Calculated properties

Within r2SCAN, rhombohedral Li4TbY3S8 (R-3m) is found to have an effective mass of electrons of 0.49 m_0.
monoclinic CaCu(SeO3)2 (C2/c) was studied in r2SCAN, where its effective mass of electrons equals 38.00 m_0.
Ba6Mo3O14 (P3) was studied in r2SCAN+U, where its effective mass of electrons equals 7.10 m_0.
orthorhombic Cs2ZrBi2 (Ibam) was studied in r2SCAN+rVV10, where its effective mass of electrons equals 3.00 m_0.
monoclinic C2H9N11O8 (C2/c) (external pressure of 1.5 GPa) was studied in r2SCAN+rVV10 (remark: doubtful), where its effective mass of electrons equals 5.25 m_0.
Within r2SCAN+rVV10, orthorhombic Cs5Nb2S4Br9 (Immm) is found to have an effective mass of electrons of 5.40 m_0.
Within r2SCAN+rVV10, monoclinic KUBr6 (C2/m) is found to have an effective mass of electrons of 11.00 m_0.
Within r2SCAN+rVV10, monoclinic C5H5BBrF4N (C2/c) is found to have an effective mass of electrons of 3.60 m_0.
Tl2InVF6 (P-1) was studied in r2SCAN+U, where its effective mass of electrons equals 13.00 m_0.
triclinic AgMgBr4 (P-1) was studied in r2SCAN+rVV10, where its effective mass of electrons equals 1.70 m_0.
Within r2SCAN+rVV10, triclinic (XeF2)(N2O4) (P-1) is found to have an effective mass of electrons of 1.90 m_0.
Within rVV10, CB4Cl6O (R3m) (remark: doubtful: two programs disagree under rVV10) is found to have an effective mass of electrons of 2.14 m_0.
Within r2SCAN, In4GaP4As (I-4m2) is found to have an effective mass of electrons of 0.07 m_0.
Within r2SCAN, tetragonal Ti2RuPtBi2 (I-42d) (remark: doubtful) is found to have an effective mass of electrons of 0.71 m_0.
Within r2SCAN+U, orthorhombic UWO5 (P222_1) is found to have an effective mass of electrons of 10.00 m_0.
tetragonal BeHg2ZnTe4 (P-4m2) was studied in PBEsol, where its effective mass of electrons equals 0.04 m_0.
Within r2SCAN+rVV10, orthorhombic GaTeBr (Cmc2_1) is found to have an effective mass of electrons of 0.46 m_0.
monoclinic Na2LiAg3Cl6 (C2/m) was studied in r2SCAN, where its effective mass of electrons equals 0.39 m_0.
monoclinic Cu2ZnSnTeSe3 (Cm) was studied in HSE06+SOC, where its effective mass of electrons equals 0.11 m_0.
Within r2SCAN, beta-TlReO4 is found to have an effective mass of electrons of 3.10 m_0.
trigonal NaGaPH (P3m1) was studied in TASK, where its effective mass of electrons equals 0.32 m_0.
hexagonal Na2MnH9 (P-62m) was studied in r2SCAN, where its effective mass of electrons equals 3.60 m_0.
C15H11NO2 (P21) was studied in r2SCAN+rVV10, where its effective mass of electrons equals 4.70 m_0.
monoclinic S (P2_1/c) (external pressure of 2 GPa) was studied in GLLB-SC (remark: doubtful), where its effective mass of electrons equals 1.25 m_0.